DFT results

Compound, Symmetry, Method, Result
LaCuSnS₃, P2₁/m, DFT (r2SCAN), energy above hull 130 meV/atom; cohesive energy 4.50 eV/atom; density 4.82 g/cm³; formation energy with spin-orbit coupling -1.168 eV/atom
Ba6RhPdAu, P-31c, DFT (r2SCAN), field gradient Vzz (Ba) -6.40 ×10²¹ V/m²; field gradient's asymmetry (Ba) 0.68; quadrupole coupling size (Ba) 36.5 MHz; highest NQR line (Ba) 19.6 MHz; field gradient Vzz (Rh) -0.53 ×10²¹ V/m²; field gradient's asymmetry (Rh) 0.00